Computed values

- K<sub>2</sub>Ga<sub>2</sub>Sb<sub>2</sub>O<sub>7</sub> [P-3m1, No. 164]: DFT (r2SCAN) energy above the convex hull 0.0 meV/atom, cohesion energy 4.34 eV per atom, mass density 4.04 g/cm3, spin-orbit-corrected formation energy per atom -1.847 eV per atom
- MgPdPt [Pm, No. 6]: DFT (r2SCAN) DOS at the Fermi level 0.39 per eV per atom
- Mg2AlB6 [Pbam]: DFT (r2SCAN) C11 490 GPa, C12 76.3 GPa, C13 10.6 GPa, C22 480 GPa, C23 9.8 GPa, C33 373 GPa
- BiSc2TaO8 [Cmmm]: DFT (r2SCAN) volume 12 A^3/atom
- Tl2ZrBr5F [I4mm]: r2SCAN+rVV10 Tl 6s orbital occupancy per atom 2.0, centre of gravity of the occupied Tl 6s states with respect to the top of the valence band -3.66 eV, Tl 6p orbital occupancy per atom 0.5, centre of gravity of the occupied Tl 6p states with respect to the top of the valence band -2.17 eV, Zr 4d orbital occupancy per atom 2.0, centre of gravity of the occupied Zr 4d states with respect to the top of the valence band -3.04 eV
- ordered Ba<sub>0.75</sub>Sr<sub>0.25</sub>La<sub>2</sub>F<sub>8</sub> [Cm, No. 8], nonmagnetic calculation: PBE0 mass density 5.26 g/cm3
- Y5InSe4 [I4/m]: r2SCAN+rVV10 plasma frequency ω<sub>p</sub> 3.63 eV, RMS Fermi velocity 6.27 ×10⁵ m/s, bulk resistivity × electron mean free path 23.9 ×10⁻¹⁶ Ω m², smallest intraband plasma frequency 3.40 eV, maximum plasma frequency 4.05 eV, ρλ along the most favorable axis 19.5 ×10⁻¹⁶ Ω m²
- SrGa<sub>3</sub>(BO<sub>3</sub>)<sub>4</sub> [R32, No. 155]: DFT (r2SCAN) bulk modulus divided by modulus of rigidity 2.80, longitudinal acoustic velocity 7.51 km s⁻¹, sound velocity v<sub>T</sub> (shear mode) 3.69 km s⁻¹, mean sound velocity v<sub>m</sub> 4.15 km s⁻¹, Debye temperature T<sub>D</sub> 574 K, minimum lattice thermal conductivity κ<sub>min</sub> 1.8 W/mK